{"compound": "CuIn2Ge2N5", "space_group": "Pmmm", "method": "r2SCAN meta-GGA", "mass per unit volume [g/cc]": 6.49, "energy above the convex hull of competing phases [meV per atom]": 323, "atomisation energy per atom [eV per atom]": 3.83, "D(E_F) [per eV per atom]": 0.16}